crystal; space group; system; functional; average isomer shift relative to CaSnO₃ or SnO₂ [mm/s]
ZrTa₆Sn₆; P6/mmm; 119Sn nuclear gamma resonance (NGR) spectrum; r²SCAN; 1.68
BaMg₂Sn₂; P4/nmm; 119Sn nuclear gamma resonance (NGR) spectrum; r²SCAN; 2.02
Co₃Sn₂Se₂; R3̄m; 119Sn nuclear gamma resonance (NGR) spectrum; r²SCAN; 2.11
CdSn₂F₆; P1̄; 119Sn nuclear gamma resonance (NGR) spectrum; r2SCAN+rVV10; 3.22
LaFeSn₃; I4mm; 119Sn nuclear gamma resonance (NGR) spectrum; r²SCAN; 2.14
HfZrPt2Sn2; Pm; 119Sn Mössbauer spectrum; r²SCAN; 1.46